* Pd8ScTe2 (space group Immm): r2SCAN energy above hull 47 meV/atom, cohesive energy 4.23 eV/atom, states at Fermi level 0.59 per eV per atom, unenhanced Sommerfeld coefficient 15.3 mJ/(mol K²), density 10.08 g/cm³, formation energy with spin-orbit coupling -0.460 eV/atom
* AgCaTe3Y (space group Pnma): r2SCAN+rVV10 isochoric heat capacity (50 K) 73.8 J/(mol K), isochoric heat capacity (100 K) 120.6 J/(mol K), isochoric heat capacity (200 K) 141.0 J/(mol K), isochoric heat capacity (298 K) 145.8 J/(mol K), isochoric heat capacity (600 K) 148.8 J/(mol K), isochoric heat capacity (1000 K) 149.4 J/(mol K)
* FeLi4O7Si2 (space group Cc): a learned potential, harmonic, on a structure that the potential relaxed and DFT didn't ratio of the lowest phonon gap's upper edge to its lower (1 if there is no gap) by a learned potential 1.12, zero-point energy by a learned potential 87.2 meV per atom, vibrational entropy at 298 K by a learned potential 196 J/(mol K)
* Fe9Hf2Y (space group R-3m): r2SCAN energy above hull 1 meV/atom, cohesive energy 5.04 eV/atom, states at Fermi level 0.45 per eV per atom, unenhanced Sommerfeld coefficient 12.7 mJ/(mol K²), density 9.08 g/cm³, formation energy with spin-orbit coupling -0.137 eV/atom
* Ca5Sn4 (space group Pnma): r2SCAN energy above hull 29 meV/atom, cohesive energy 3.33 eV/atom, states at Fermi level 0.81 per eV per atom, unenhanced Sommerfeld coefficient 17.19 mJ/(mol K²), density 4.02 g/cm³, formation energy with spin-orbit coupling -0.730 eV/atom
* MAX-phase AlNTi2: r2SCAN, harmonic, at constant volume harmonic heat capacity at 298 K by r2SCAN 78.4 J/(mol K)
* CoNiSi2Ti2 (space group R3m), (0001) in-plane biaxial strain of +3%, no out-of-plane cell relaxation: PBEsol+DMFT electronic heat capacity coefficient γ 13.140 mJ/(mol K²)
* Zn-In-Ga-Sn-O glass (cation ratio Zn:In:Ga:Sn = 53:22:16:9): r2SCAN+rVV10 (remark: a learned potential made the glass) vibrational entropy at 300 K 2.68 k_B per atom, zero-point energy 61.3 meV/atom
* S2Se3Y6 (space group R-3m): r2SCAN+rVV10 energy above hull 14 meV/atom, cohesive energy 5.62 eV/atom, states at Fermi level 0.45 per eV per atom, unenhanced Sommerfeld coefficient 11.6 mJ/(mol K²), density 5.27 g/cm³
* CuN2O6 (space group P-1): r2SCAN+rVV10 isochoric heat capacity (50 K) 26.1 J/(mol K), isochoric heat capacity (100 K) 65.7 J/(mol K), isochoric heat capacity (200 K) 109.8 J/(mol K), isochoric heat capacity (298 K) 136.8 J/(mol K), isochoric heat capacity (600 K) 184.5 J/(mol K), isochoric heat capacity (1000 K) 207.0 J/(mol K)
* AlCsF4 (space group P-62m): r2SCAN vibrational entropy (50 K) 20.4 J/(mol K), vibrational entropy (100 K) 52.2 J/(mol K), vibrational entropy (200 K) 109.2 J/(mol K), vibrational entropy (298 K) 154.2 J/(mol K), vibrational entropy (600 K) 247.2 J/(mol K), vibrational entropy (1000 K) 321.0 J/(mol K)
* PdPtTe3 (space group R-3m): r2SCAN+rVV10, harmonic, at constant volume harmonic heat capacity at 298 K by r2SCAN 120.5 J/(mol K)